r2SCAN gives the Mo 3d core level of scheelite-type strontium molybdate (#88) (reference: molybdenum, in space group 229) a binding energy from the valence band top of 229.66 eV, a binding energy shift of 1.76 eV, an initial state part of the shift of -0.37 eV and a screening part of the shift of 2.13 eV.
HSE06 predicts that the Ba 3d5/2 core level of RuMnBa₄O₈ (#65) has a binding energy from the valence band top of 774.06 eV.
HSE06 gives the S 2p3/2 core level of 2H-niobium disulfide (#194) a binding energy from the valence band top of 160.49 eV.
HSE06 gives the Zn 2p3/2 core level of ilmenite-type zinc metatitanate a binding energy from the valence band top of 1015.90 eV.
HSE06 predicts that the Ba 3d5/2 core level of Ba₃P₄ (#43) has a binding energy from the valence band top of 775.45 eV.
r2SCAN predicts that the Ga 2p core level of wolframite-type gallium tantalate (reference: gallium, in space group 64) has a binding energy from the valence band top of 1115.19 eV, a binding energy shift of -1.21 eV, an initial state part of the shift of -3.26 eV and a screening part of the shift of 2.05 eV.